First-principles data

r²SCAN gives Lu3Al2 (#136) an occupation n_5d per Lu atom of 2.1, an occupied Lu 5d band center relative to the Fermi level of -1.61 eV, an occupation n_4f per Lu atom of 14, an occupied Lu 4f band center relative to the Fermi level of -4.92 eV, an occupation n_3p per Al atom of 2.4 and an occupied Al 3p band center relative to the Fermi level of -2.23 eV.
r2SCAN+rVV10 gives Cs2US2F2 (#12) an occupation n_3p per S atom of 4.8, a band center ε_3p − E_VBM of occupied S states of -2.36 eV, an occupation n_2p per F atom of 5.5 and a band center ε_2p − E_VBM of occupied F states of -5.89 eV.
r2SCAN+rVV10 gives Al4(P2S6)3 (#5) an occupation n_3p per Al atom of 1.7, an occupation n_3p per P atom of 2.9, an occupation n_3p per S atom of 4.5 and a band center ε_3p − E_VBM of occupied S states of -2.66 eV.
r²SCAN gives NbRuPd2 (#123) an occupation n_4d per Nb atom of 4.0, an occupied Nb 4d band center relative to the Fermi level of -3.09 eV, an occupation n_4d per Ru atom of 7.3, an occupied Ru 4d band center relative to the Fermi level of -2.34 eV, an occupation n_4d per Pd atom of 9.1 and an occupied Pd 4d band center relative to the Fermi level of -3.64 eV.
r²SCAN gives KPaOS2 (#123) an occupation n_2p per O atom of 4.5, a band center ε_2p − E_VBM of occupied O states of -3.92 eV, an occupation n_3p per S atom of 4.6 and a band center ε_3p − E_VBM of occupied S states of -1.66 eV.
r2SCAN+rVV10 predicts that La3RuBi (#62) has an occupation n_6s per Bi atom of 1.6, an occupied Bi 6s band center relative to the Fermi level of -10.86 eV, an occupation n_6p per Bi atom of 3.7 and an occupied Bi 6p band center relative to the Fermi level of -2.42 eV.
r2SCAN+U+rVV10 gives FeSbO2Cl (#1) an occupation n_3d per Fe atom of 6.2, a band center ε_3d − E_VBM of occupied Fe states of -3.76 eV, an occupation n_5s per Sb atom of 1.6, a band center ε_5s − E_VBM of occupied Sb states of -6.95 eV, an occupation n_5p per Sb atom of 1.5 and a band center ε_5p − E_VBM of occupied Sb states of -4.48 eV.
r²SCAN predicts that CaLa4Ag5 (#123) has an occupation n_5d per La atom of 2.3, an occupied La 5d band center relative to the Fermi level of -1.72 eV, an occupation n_4f per La atom of 0.1, an occupied La 4f band center relative to the Fermi level of -1.52 eV, an occupation n_4d per Ag atom of 9.8 and an occupied Ag 4d band center relative to the Fermi level of -5.04 eV.
r2SCAN+U predicts that Ca2Co(BO3)2 (#12) has an occupation n_3d per Co atom of 7.2, a band center ε_3d − E_VBM of occupied Co states of -2.28 eV, an occupation n_2p per B atom of 1.1, a band center ε_2p − E_VBM of occupied B states of -4.97 eV, an occupation n_2p per O atom of 5.1 and a band center ε_2p − E_VBM of occupied O states of -3.21 eV.
r²SCAN predicts that NiRhIr6 (#123) has an occupation n_3d per Ni atom of 8.7, an occupied Ni 3d band center relative to the Fermi level of -2.37 eV, an occupation n_4d per Rh atom of 8.1, an occupied Rh 4d band center relative to the Fermi level of -3.73 eV, an occupation n_5d per Ir atom of 7.9 and an occupied Ir 5d band center relative to the Fermi level of -3.76 eV.
r2SCAN+U predicts that Ba3MnGe2O8 (#164) has an occupation n_5p per Ba atom of 5.9, a band center ε_5p − E_VBM of occupied Ba states of -11.39 eV, an occupation n_3d per Mn atom of 5.2, a band center ε_3d − E_VBM of occupied Mn states of -2.11 eV, an occupation n_4s per Ge atom of 0.5 and a band center ε_4s − E_VBM of occupied Ge states of -7.29 eV.
r²SCAN gives Rb2CaCeO4 (#10) an occupation n_4p per Rb atom of 5.9, a band center ε_4p − E_VBM of occupied Rb states of -10.21 eV, an occupation n_5d per Ce atom of 1.5, a band center ε_5d − E_VBM of occupied Ce states of -1.95 eV, an occupation n_4f per Ce atom of 0.9 and a band center ε_4f − E_VBM of occupied Ce states of -0.77 eV.